Calculated properties

tetragonal ZrGeMoO6 [No. 102] by r2SCAN+U → electron DOS mass m_de 14 m₀, effective density of states at the conduction band edge at 300 K 1.3e+21 per cm³, E(next same-spin CB) − E(lowest CB) 0.00 eV, hole mass 10 m₀, effective hole mass for density of states calculations 16 m₀, N_V (300 K) 1.6e+21 per cm³
orthorhombic IrNiCoFe [No. 47] by r²SCAN → incompressibility 219 GPa
hexagonal MoTe2 by PBEsol on HSE06 bands+SOC (remark: doubtful) → spherically averaged electron mobility μ_n (300 K) 148.5 cm²/(V s)
MgNi2-type Zn2Nb by r²SCAN → mean imaginary dielectric constant ε₂ due to interband transitions at wavelengths of 800 to 2500 nm 48
tetragonal Sn2MgLa [No. 121], hole transport by r2SCAN+SOC (remark: The undoped crystal's own electrons and holes change the coefficient by 10 μV/K or more up to 10²¹ per cm³ at 300 K, up to 10²¹ at 600 K and up to 10²¹ at 900 K, and the second set's often at heavier doping and lower temperature too. Those values hang on the overlap, and on giving electrons and holes the same relaxation time. r2SCAN can close a real gap. HSE06 gives these bands no gap) → S (300 K, doping 1e+18 cm⁻³) 4 μV K⁻¹, S (300 K, doping 1e+19 cm⁻³) 4 μV K⁻¹, S (300 K, doping 1e+20 cm⁻³) 5 μV K⁻¹, S (300 K, doping 1e+21 cm⁻³) 14 μV K⁻¹
K2HfTeO6 [Fm-3m] by r2SCAN+D3(BJ) → lowest zone-center optical phonon frequency (negative if imaginary) 144.4 1/cm, ε_∞ (isotropic average) 3.839, isotropically averaged refractive index n(λ → ∞) 1.959, refractive index difference n_e − n_o 0.000
MnCo3Ga4 [P4/mmm], (111) surface by r²SCAN → specific surface energy 1.56 J/m^2
CCl4 phase III by r2SCAN+rVV10 → incompressibility 9 GPa
cubic Mn4Be3Ge3O12S [No. 218] by r2SCAN+U → V_zz at the Be nucleus 0.024 ×10²¹ V/m², EFG asymmetry parameter η at the Be site 0.00, absolute value of the nuclear quadrupole coupling constant of beryllium 0.030 MHz, position of the highest-frequency peak in the beryllium NQR spectrum 0.015 MHz, V_zz at the Mn nucleus -1.56 ×10²¹ V/m², EFG asymmetry parameter η at the Mn site 0.00
tetragonal PdNiFe2 [No. 139] by r²SCAN → number of 3d electrons per iron atom in filled states 6.6, normalized first moment of the occupied Fe 3d projected density of states about E_F -3.04 eV, number of 3d electrons per nickel atom in filled states 8.8, normalized first moment of the occupied Ni 3d projected density of states about E_F -2.16 eV, number of 4d electrons per palladium atom in filled states 9.3, normalized first moment of the occupied Pd 4d projected density of states about E_F -3.83 eV
rhombohedral Ti5In2N3 (01-15) surface [No. 166] by r²SCAN → workfunction 3.81 eV
Cu3N [Pm-3m], holes by r2SCAN+SOC (remark: The undoped crystal's own electrons and holes change the coefficient by 10 μV/K or more up to 10¹⁸ per cm³ at 300 K, up to 10²⁰ at 600 K and up to 10²⁰ at 900 K, and the second set's often at heavier doping and lower temperature too. Those values, of which some even have their sign reversed, hang on the gap, and on giving electrons and holes the same relaxation time. r2SCAN usually makes a gap too narrow. HSE06 gives these bands a gap of 0.76 eV) → S (600 K, doping 1e+18 cm⁻³) -168 μV K⁻¹, S (600 K, doping 1e+19 cm⁻³) -78 μV K⁻¹, S (600 K, doping 1e+20 cm⁻³) 235 μV K⁻¹, S (600 K, doping 1e+21 cm⁻³) 112 μV K⁻¹
rhombohedral Dy9H11S8 [No. 166] by HSE06 (remark: 4f levels left out) → calculated direct gap E_g^dir 2.71 eV
rhombohedral Ca5Ba3 [No. 166] by r²SCAN → ρ × λ (worst axis) 764 ×10⁻¹⁶ Ω m²
tetragonal CoCeLi2O4 [No. 121] by r2SCAN+U → electron eff. mass (ab plane) 32 m₀, m_e*[001] 5.4 m₀
tetragonal RhMn2Cr [No. 123] by r²SCAN → average Cr Bader charge 0.35 e, average Mn Bader charge 0.42 e, average Rh Bader charge -1.19 e
cubic Al2RuTi [No. 216], +2.25% biaxial strain in the (111) plane, other dimensions held by QSGW → calculated E_g (direct) 0.715 eV
I4/m Nb5Te4(110) on Pnma GdGaO3(001) by r2SCAN+rVV10 with HSE06 band edges (remark: this method failed a lab check: a barrier's change between two metals on one substrate; 4f levels left out) → barrier height Φ_Bn 2.56 eV, barrier height Φ_Bp 3.26 eV
orthorhombic Ag2Mg9Sr3 [No. 71] by r²SCAN → electronic DOS at the Fermi energy 0.60 per eV per atom
orthorhombic Al4IrNiSr2 [No. 38] by r²SCAN → heat of formation -0.58 eV atom⁻¹
Ba3CaSe4 [P4/mmm] by r2SCAN+D3(BJ)-ATM → lowest zone-center optical phonon frequency (negative if imaginary) 39.85 1/cm, ε_∞ (isotropic average) 4.880, isotropically averaged refractive index n(λ → ∞) 2.209, refractive index difference n_e − n_o 0.002
trigonal PdYKCl6 [No. 149] by r2SCAN+rVV10 shifted to the HSE06 gap → threshold energy for direct absorption of 1 per micrometer 2.82 eV, calculated absorption onset relative to the band gap 0.07 eV, threshold energy for direct absorption of 10 per micrometer 3.61 eV, absorption coefficient at 589 nm from direct transitions 0.00 per μm, ideal solar cell efficiency η (thickness L = 0.5 μm, direct absorption) 3.1 %
orthorhombic ZnNi3La3 (010) surface [No. 63], outermost layer 2 La, subsurface Ni by r²SCAN → specific surface energy 0.91 J/m^2
cubic Zn7MgSe8 [No. 216], Cr_Mg by HSE06 → emission bandwidth at 300 K for electron capture by a center of charge +1 0.32 eV
tetragonal Ba5Sb2O2 [No. 123] by r2SCAN+SOC (remark: The undoped crystal's own electrons and holes change the coefficient by 10 μV/K or more up to 10¹⁸ per cm³ at 600 K and up to 10¹⁹ at 900 K, and the second set's often at heavier doping and lower temperature too. Those values hang on the gap, and on giving electrons and holes the same relaxation time. r2SCAN usually makes a gap too narrow. HSE06 gives these bands a gap of 0.68 eV) → S_undoped(600 K) -10 μV K⁻¹, S_undoped(900 K) -23 μV K⁻¹
tetragonal Ni2Sb [No. 129] by r²SCAN → number of 3d electrons per nickel atom in filled states 8.9, normalized first moment of the occupied Ni 3d projected density of states about E_F -1.95 eV, number of 5s electrons per antimony atom in filled states 1.7, normalized first moment of the occupied Sb 5s projected density of states about E_F -10.28 eV, number of 5p electrons per antimony atom in filled states 3.6, normalized first moment of the occupied Sb 5p projected density of states about E_F -4.47 eV
monoclinic Al2MgTe2Se2 [No. 5], n-type carriers by HSE06+SOC → peak τ-scaled power factor σS²/τ at 300 K 5.3 ×10¹⁰ W/(m K² s), peak τ-scaled power factor σS²/τ at 600 K 20 ×10¹⁰ W/(m K² s), peak τ-scaled power factor σS²/τ at 900 K 41 ×10¹⁰ W/(m K² s)
triclinic BiMnO5As [No. 2] by r2SCAN+U → shear modulus of elasticity 31 GPa, Young's modulus 81 GPa
orthorhombic TlNbK6As4 [No. 62] by r2SCAN+SOC → valence-band spin splitting Δ_v 0.00 meV, VB spin-splitting coefficient α 0.00 eV Å, SOC-induced conduction-band spin splitting 0.00 meV, spin-splitting strength α in the conduction band 0.00 eV Å
triclinic TcNa4O5 [No. 2] by r²SCAN → hole effective mass m_h* at 5° from [010] 29 m₀
hcp Fe, Ag_Fe, 1 in 36 by r²SCAN (remark: doubtful: the cells may be in different spin or electronic states, so their differences needn't come from the stated change) → average bond length at the dopant site (12 nearest neighbors) 2.653 Å
Y2Be2SiO7 [P-421m] by r2SCAN+U, at the ground state's structure → estimated depth of the Ce³⁺ 5d level below the conduction band edge 1.05 eV